Calculated properties

ZrHfGe2 in Pmmm by GGA-PBE → cell volume (4 atoms) 76.69 Å³, volume per atom 19.17 Å³
Fe11Ti5O24 in P1 by r2SCAN+U → cell volume 416.4 Å³, number of formula units Z 1
Pb5STe4 in I4/mmm by GGA-PBEsol → cell volume 639.7 Å³, number of formula units Z 2
Cu2MnSn in Ama2 by PET-OMat-S (machine-learned potential) (remark: not the ground state) → cell volume (Z = 4) 238.1 Å³